First-principles data

## elpasolite F6FeNaRb2
MACE-MPA-0 (machine-learned potential) results
unit-cell volume: 662.4 Å³
number of atoms in the cell: 40

## NiPt2Sn8 (P-1)
r2SCAN meta-GGA results
conventional cell volume: 255.0 Å³
number of formula units Z: 1

## HfHgPd (P4/nmm)
SevenNet-l3i5 (machine-learned potential) results
unit cell volume: 120.2 Å³
number of atoms in the cell: 6

## N2SnZn (P-6m2)
vdW-DF-cx results
unit-cell volume: 58.95 Å³
number of formula units Z: 1

## In2Ti (I4/mmm)
WC results
unit cell volume (Z = 2): 123.3 Å³

## Ga8N5P3 (P3m1)
DFT (PBE) results
conventional cell volume: 238.0 Å³
number of atoms in the cell: 16

## Mo3N2W (C2/m)
r²SCAN+rVV10 results
volume of the unit cell: 288.8 Å³
number of formula units Z: 4

## AlIn3 (Pm-3m)
TPSS results
unit cell volume (4 atoms): 95.26 Å³
volume per atom: 23.81 Å³